Calculated properties

elpasolite Rb2NaAlF6 (space group Fm-3m) by r²SCAN → average phonon frequency of the Rb atoms 98 cm⁻¹, average phonon frequency of the Na atoms 199 cm⁻¹, average phonon frequency of the Al atoms 454 cm⁻¹, average phonon frequency of the F atoms 291 cm⁻¹
weberite strontium pyroantimonate by r²SCAN → average phonon frequency of the Sr atoms 140 cm⁻¹, average phonon frequency of the Sb atoms 241 cm⁻¹, average phonon frequency of the O atoms 439 cm⁻¹